## CaRuIrGa2 in P4/nmm
r²SCAN results
Bader volume averaged over Ca sites: 13.2 Å^3
Bader volume averaged over Ru sites: 20.9 Å^3
Bader volume averaged over Ir sites: 26.6 Å^3
Bader volume averaged over Ga sites: 14.9 Å^3